r²SCAN gives half-Heusler MgPdSb a magnetic moment per formula unit of 0.00 μB. r²SCAN+rVV10 predicts that MnSnSr [P4/nmm] has a net magnetic moment of 0.00 μB per formula unit. r²SCAN predicts that B₃Os₂ [P6₃/mmc] has a magnetic moment of 0.00 μB per formula unit. r²SCAN gives Mn3Cu2 [I4/mmm] a total magnetic moment of 0.00 μB/formula unit.